Calculated properties

r2SCAN predicts that TbAgSn (space group P6_3mc) has an electron-phonon resistivity at 300 K of 32.0 μΩ-cm.
M06-SX predicts that Ca3SeTe2 (space group P-3m1) has a calculated energy gap of 2.52 eV.
r²SCAN+rVV10 gives Nb3SBr3Cl4 (space group P3m1) an energy above the ground-state hull of 19 meV atom⁻¹, an E_coh per atom of 4.45 eV atom⁻¹ and a ρ of 4.47 g/cm³.
r2SCAN predicts that Ca2Pd9Sn3 (space group Cmcm) has a plasma energy of 3.50 eV, a root-mean-square Fermi velocity of 4.45 ×10⁵ m/s, a bulk resistivity × electron mean free path of 19.3 ×10⁻¹⁶ Ω m², a smallest intraband plasma frequency of 3.21 eV, a maximum Drude plasma frequency of 3.76 eV and an electrical resistivity times electron mean free path (ρ·λ) for transport along the best axis of 17.8 ×10⁻¹⁶ Ω m².
r²SCAN+rVV10 predicts that C4H4Br2O2 (space group Pbca) has an average C Bader charge of 0.50 e, an average H Bader charge of 0.13 e, an average O Bader charge of -1.16 e and an average Br Bader charge of -0.11 e.
r2SCAN predicts that Sc8RhGa2 (space group C2/m) has a mean Bader basin volume V_Bader of Sc of 14.8 Å3, a mean Bader basin volume V_Bader of Rh of 40.9 Å3 and a mean Bader basin volume V_Bader of Ga of 36.5 Å3.
r2SCAN predicts that ReRu2Al3Ge2 (space group P4/mmm) has a net magnetic moment μ of 0.00 μB per atom.
r²SCAN with spin–orbit coupling gives C7H13N3O3 (space group P-1) a SOC-induced valence-band spin splitting of 0.00 meV, a valence-band spin-splitting constant of 0.00 eV Å, an energy separation of the spin-split conduction bands of 0.00 meV and a coefficient α of the linear-in-k spin splitting in the conduction band of 0.00 eV Å.